O13Rb2Zr6 (space group No. 12) by r²SCAN => density-of-states mass of conduction electrons 7.3 m₀, conduction-band effective DOS at 300 K 4.9e+20 per cm³, energy separation to the next conduction band 0.00 eV, hole mass 12 m₀, hole DOS mass m_dh 12 m₀, N_v at 300 K 1.1e+21 per cm³
BaF8Hg2Tc (space group No. 2) by r²SCAN => density-of-states mass of conduction electrons 20 m₀, conduction-band effective DOS at 300 K 2.3e+21 per cm³, separation between the lowest conduction band and the next one of the same spin 0.00 eV, hole DOS mass m_dh 17 m₀, N_v at 300 K 1.8e+21 per cm³, splitting between the top valence band and the next same-spin band 0.17 eV
SrAl12O19 (space group P63mc) by r²SCAN => density-of-states mass of conduction electrons 0.45 m₀, conduction-band effective DOS at 300 K 7.7e+18 per cm³, energy separation to the next conduction band 0.07 eV, hole mass 1.8 m₀, hole DOS mass m_dh 2.6 m₀, N_v at 300 K 1.1e+20 per cm³
K3Np2RbTe6 (space group No. 12) by r²SCAN+rVV10 => density-of-states mass of conduction electrons 13 m₀, conduction-band effective DOS at 300 K 1.1e+21 per cm³, separation between the lowest conduction band and the next one of the same spin 0.09 eV, hole mass 1.3 m₀, hole DOS mass m_dh 2.8 m₀, N_v at 300 K 1.2e+20 per cm³
C10H14Cl6N4Sn (space group No. 2) by r²SCAN+rVV10 => density-of-states mass of conduction electrons 2.1 m₀, conduction-band effective DOS at 300 K 7.5e+19 per cm³, energy separation to the next conduction band 1.03 eV, hole mass 16 m₀, hole DOS mass m_dh 10 m₀, N_v at 300 K 8.4e+20 per cm³
MgS4Y2 (space group No. 62) by r²SCAN => density-of-states mass of conduction electrons 0.93 m₀, conduction-band effective DOS at 300 K 2.2e+19 per cm³, energy separation to the next conduction band 0.03 eV, hole mass 0.79 m₀, hole DOS mass m_dh 0.85 m₀, N_v at 300 K 2e+19 per cm³
AtCl4Rb (space group No. 140) by r²SCAN+rVV10 => density-of-states mass of conduction electrons 1.3 m₀, conduction-band effective DOS at 300 K 3.8e+19 per cm³, energy separation to the next conduction band 0.09 eV, hole mass 33 m₀, hole DOS mass m_dh 24 m₀, N_v at 300 K 3e+21 per cm³
Ba3NpHf2O9 (space group P-3m1) by r²SCAN => density-of-states mass of conduction electrons 17 m₀, conduction-band effective DOS at 300 K 1.7e+21 per cm³, separation between the lowest conduction band and the next one of the same spin 0.19 eV, hole mass 18 m₀, hole DOS mass m_dh 15 m₀, N_v at 300 K 1.5e+21 per cm³
AgF8Li2Pb (space group No. 65) by r²SCAN => density-of-states mass of conduction electrons 23 m₀, conduction-band effective DOS at 300 K 2.8e+21 per cm³, separation between the lowest conduction band and the next one of the same spin 0.91 eV, hole mass 6.7 m₀, hole DOS mass m_dh 16 m₀, N_v at 300 K 1.5e+21 per cm³
Ba4LaIr3O12 (space group C2/m) by r²SCAN => density-of-states mass of conduction electrons 7.3 m₀, conduction-band effective DOS at 300 K 4.9e+20 per cm³, separation between the lowest conduction band and the next one of the same spin 0.59 eV, hole mass 3.6 m₀, hole DOS mass m_dh 6.1 m₀, N_v at 300 K 3.8e+20 per cm³
C13H18N2O4 (space group No. 9) by r²SCAN+rVV10 => density-of-states mass of conduction electrons 11 m₀, conduction-band effective DOS at 300 K 8.8e+20 per cm³, energy separation to the next conduction band 0.00 eV, hole mass 36 m₀, hole DOS mass m_dh 17 m₀, N_v at 300 K 1.8e+21 per cm³
AgO8P2Ta (space group No. 12) by r²SCAN => density-of-states mass of conduction electrons 2.0 m₀, conduction-band effective DOS at 300 K 7e+19 per cm³, energy separation to the next conduction band 0.17 eV, hole mass 10 m₀, hole DOS mass m_dh 15 m₀, N_v at 300 K 1.5e+21 per cm³
lanthanum(III) selenide (space group No. 62) by r²SCAN+rVV10 => density-of-states mass of conduction electrons 0.56 m₀, conduction-band effective DOS at 300 K 1.1e+19 per cm³, energy separation to the next conduction band 0.57 eV, hole mass 0.80 m₀, hole DOS mass m_dh 0.90 m₀, N_v at 300 K 2.1e+19 per cm³
NpO4Zn (space group No. 65) by r²SCAN => density-of-states mass of conduction electrons 4.7 m₀, conduction-band effective DOS at 300 K 2.6e+20 per cm³, separation between the lowest conduction band and the next one of the same spin 0.09 eV, hole mass 28 m₀, hole DOS mass m_dh 18 m₀, N_v at 300 K 2e+21 per cm³
AlKS2 (space group No. 15) by r²SCAN+rVV10 => density-of-states mass of conduction electrons 0.35 m₀, conduction-band effective DOS at 300 K 5.1e+18 per cm³, energy separation to the next conduction band 0.34 eV, hole mass 1.9 m₀, hole DOS mass m_dh 3.1 m₀, N_v at 300 K 1.3e+20 per cm³
EuCN2 (space group Pnma) by r²SCAN => density-of-states mass of conduction electrons 0.48 m₀, conduction-band effective DOS at 300 K 8.4e+18 per cm³, separation between the lowest conduction band and the next one of the same spin 0.17 eV, separation between the spin-up and spin-down conduction band minima 0.26 eV, hole mass 7.8 m₀, hole DOS mass m_dh 8.2 m₀
CsNaSe3V (space group No. 63) by r²SCAN+rVV10 => density-of-states mass of conduction electrons 2.3 m₀, conduction-band effective DOS at 300 K 8.5e+19 per cm³, separation between the lowest conduction band and the next one of the same spin 0.00 eV, separation between the spin-up and spin-down conduction band minima 0.72 eV, hole mass 4.9 m₀, hole DOS mass m_dh 7.5 m₀
BaSr3F8 (space group Pm-3m) by r²SCAN => density-of-states mass of conduction electrons 0.54 m₀, conduction-band effective DOS at 300 K 1e+19 per cm³, energy separation to the next conduction band 0.59 eV, hole mass 3.1 m₀, hole DOS mass m_dh 6.4 m₀, N_v at 300 K 4.1e+20 per cm³
ordered NBr0.5Cl0.5 (space group No. 15) by r²SCAN+rVV10 => density-of-states mass of conduction electrons 15 m₀, conduction-band effective DOS at 300 K 1.5e+21 per cm³, energy separation to the next conduction band 0.01 eV, hole mass 1.8 m₀, hole DOS mass m_dh 3.3 m₀, N_v at 300 K 1.5e+20 per cm³
LiNiCoF6 (space group P42nm) by r²SCAN+U => density-of-states mass of conduction electrons 22 m₀, conduction-band effective DOS at 300 K 2.6e+21 per cm³, separation between the lowest conduction band and the next one of the same spin 0.17 eV, hole mass 9.8 m₀, hole DOS mass m_dh 8.2 m₀, N_v at 300 K 5.9e+20 per cm³
CaLa2O4 (space group No. 227) by r²SCAN => density-of-states mass of conduction electrons 1.5 m₀, conduction-band effective DOS at 300 K 4.4e+19 per cm³, energy separation to the next conduction band 0.00 eV, hole mass 4.6 m₀, hole DOS mass m_dh 10 m₀, N_v at 300 K 8.3e+20 per cm³
C15H12BrFN2O4 (space group No. 1) by r²SCAN+rVV10 => density-of-states mass of conduction electrons 8.9 m₀, conduction-band effective DOS at 300 K 6.6e+20 per cm³, energy separation to the next conduction band 0.16 eV, hole mass 19 m₀, hole DOS mass m_dh 14 m₀, N_v at 300 K 1.4e+21 per cm³
C42H18F8O4 (space group No. 2) by r²SCAN+rVV10 => density-of-states mass of conduction electrons 5.3 m₀, conduction-band effective DOS at 300 K 3e+20 per cm³, energy separation to the next conduction band 0.07 eV, hole DOS mass m_dh 17 m₀, N_v at 300 K 1.7e+21 per cm³, energy offset between the first and second valence bands 0.51 eV
BaVF5 (space group P212121) by r²SCAN+U => density-of-states mass of conduction electrons 23 m₀, conduction-band effective DOS at 300 K 2.7e+21 per cm³, separation between the lowest conduction band and the next one of the same spin 0.00 eV, hole DOS mass m_dh 31 m₀, N_v at 300 K 4.4e+21 per cm³, splitting between the top valence band and the next same-spin band 0.00 eV